First-principles data

| Compound | Space group | System | Theory | Unpaired electron count at charge +1 | Unpaired electron count at charge 0 | Unpaired electron count at charge -1 |
|---|---|---|---|---|---|---|
| Hf1 S2 | P6₃/mmc | P(S) defect | r2SCAN+rVV10 with HSE06 band edges | 0.00 | 1 | 0.00 |